First-principles data

CdPbTe₂ [P4̄m2, tetragonal] | DFT (PBEsol) | unit cell volume 318.8 Å³ | number of formula units Z 2
Co₆TiMgC₂ [P4/mmm, tetragonal] | MACE-MPA-0 (machine-learned potential) | unit cell volume 105.8 Å³ | number of formula units Z 1
SrCaF4 [I41/amd] | DFT (PBE) | unit cell volume (24 atoms) 367.7 Å³
AlTi₂B₂ [Cmmm, orthorhombic] | DFT (r2SCAN) | unit cell volume (Z = 2) 113.2 Å³
In₃GaO₆ [Cm, monoclinic] | MACE-MPA-0 (machine-learned potential) | unit cell volume (20 atoms) 259.4 Å³ | volume per atom 12.97 Å³
RuRhGa2 [Fm-3m] | MACE-MPA-0 (machine-learned potential) | unit cell volume (Z = 4) 222.8 Å³
Tl2Pb2VO5 [P21/m] | r2SCAN+U | unit cell volume 535.8 Å³ | number of formula units Z 2
HfP₂Se₇ [Fmmm, orthorhombic] | r2SCAN+rVV10 | unit cell volume (Z = 4) 1058 Å³
Cd₂ZnMgTe₄ [Cm, monoclinic] | DFT (LDA) | unit cell volume 494.9 Å³ | number of formula units Z 2
NaCd(BF4)F2 [C2] | DFT (r2SCAN) | unit cell volume (18 atoms) 232.6 Å³
Al₃Zr₅HfN₃ [Cm, monoclinic] | GAM | unit cell volume (24 atoms) 387.3 Å³
HfSnSiGeO₇ [P1, triclinic] | DFT (PBEsol) | unit cell volume 144.4 Å³ | number of atoms in the cell 11
Ni₂Mn [Immm, orthorhombic] | SevenNet-l3i5 (machine-learned potential) (remark: not the ground state) | unit cell volume (Z = 2) 66.66 Å³
TlCuPtMg [F4̄3m, cubic] | optPBE-vdW | unit cell volume 282.7 Å³ | number of formula units Z 4 | volume per atom 17.67 Å³
OsZnSrO₄ [I4mm, tetragonal] | DFT (PBEsol) | unit cell volume 179.2 Å³ | number of atoms in the cell 14
cesium hexafluorohafnate [Cmcm, orthorhombic] | DFT (r2SCAN) | unit cell volume 637.9 Å³ | number of formula units Z 4
Ag₃PdH [P4/mmm, tetragonal] | DFT (r2SCAN) | unit cell volume (5 atoms) 69.30 Å³ | volume per atom 13.86 Å³
CrCdCs₂S₄ [Fddd, orthorhombic] | r2SCAN+rVV10 | unit cell volume 1981 Å³ | number of atoms in the cell 64
PtMg₂O₄ [Cmmm, orthorhombic] | DFT (r2SCAN) | unit cell volume (Z = 2) 154.3 Å³
Ni5RhZn4 [P4/mmm] | DFT (r2SCAN) | unit cell volume 117.4 Å³ | number of formula units Z 1 | volume per atom 11.74 Å³
TaLaMg₂O₆ [R3̄, rhombohedral] | DFT (PBEsol) | unit cell volume (hexagonal axes) 383.3 Å³ | number of atoms in the cell 30
PbInPuCl6 [P-31c] | r2SCAN+rVV10 | unit cell volume 590.9 Å³ | number of formula units Z 2 | volume per atom 32.83 Å³
La4MgNi [F-43m] | DFT (r2SCAN) | unit cell volume (Z = 16) 2916 Å³
Cs₄PCl [P6̄m2, hexagonal] | DFT (PBEsol) | unit cell volume (Z = 1) 233.0 Å³ | volume per atom 38.83 Å³
FeNi₃ [Fm3̄m, cubic] | DFT (PBE) | unit cell volume (Z = 4) 179.5 Å³ | volume per atom 11.22 Å³
Cd₈Pt₃Cu [Pm3̄m, cubic] | HISS | unit cell volume 258.7 Å³ | number of atoms in the cell 12
Ga₂CuCo [Fm3̄m, cubic] | DFT (r2SCAN) | unit cell volume 198.1 Å³ | number of formula units Z 4 | volume per atom 12.38 Å³
Cu₃NaO₄ [Pm3̄n, cubic] | r2SCAN+U | unit cell volume 159.5 Å³ | number of formula units Z 2
W₄ZrHf [F4̄3m, cubic] | DFT (PBEsol) | unit cell volume (24 atoms) 432.2 Å³ | volume per atom 18.01 Å³
PdCuAs [P4/nmm, tetragonal] | DFT (LDA) | unit cell volume 85.56 Å³ | number of atoms in the cell 6 | volume per atom 14.26 Å³
Hf₆TeS [I222, orthorhombic] | optPBE-vdW | unit cell volume 667.1 Å³ | number of formula units Z 4
cobalt monosilicide [P2₁/c, monoclinic] | hybrid DFT (HSE06) | unit cell volume 83.12 Å³ | number of formula units Z 4